LaRhAl2, (001) film, about 11 Å thick (on the ordered crystal's own axes), with Sn for the outermost Al / PBEsol / WF: 4.13 eV
BaSr₂MgSi₂O₈ (P3̄m1, trigonal), hole carriers / r²SCAN + spin-orbit coupling / S (300 K, doping 1e+18 cm⁻³): 745 μV/K / S (300 K, doping 1e+19 cm⁻³): 547 μV/K / S (300 K, doping 1e+20 cm⁻³): 351 μV/K / S (300 K, doping 1e+21 cm⁻³): 171 μV/K
Ba₂GaHP₄O₁₄ (P1̄, triclinic) / r2SCAN / bulk modulus B: 66 GPa
half-Heusler HoPdBi, at 300 K / r2SCAN / cutoff frequency for 50% of the phonon heat transport: 53 cm⁻¹ / cutoff frequency for 90% of the phonon heat transport: 108 cm⁻¹
BaCaPt₂Sn₂ (P3̄m1, trigonal) / r2SCAN / C_abs/V of a small sphere in water (400–700 nm): 26 μm²/μm³ / C_abs/V of a small sphere in water (700–1350 nm): 6.0 μm²/μm³
NbSiSe (P4/nmm, tetragonal) / RPA@r²SCAN / formation energy from the elements: -0.69 eV atom⁻¹
K₂Fe(SO₄)F₃ (Pbcn, orthorhombic) / r²SCAN+U shifted to the HSE06 gap / refractive index extrapolated to infinite wavelength: 1.55 / high-frequency relative permittivity: 2.39 / RI at 589 nm: 1.57 / birefringence in the long-wavelength limit: 0.032 / refractive-index anisotropy at 589 nm: 0.038 / Abbe coefficient: 38
LuBi₂O₄Cl (P4/mmm, tetragonal) / r2SCAN / Lu-site Vzz: -3.36 ×10²¹ V/m² / EFG asymmetry parameter η at the Lu site: 0.00 / size of the Lu NMR quadrupolar coupling CQ: 284 MHz / highest Lu NQR frequency: 60.8 MHz / Bi-site Vzz: -27.3 ×10²¹ V/m² / EFG asymmetry parameter η at the Bi site: 0.00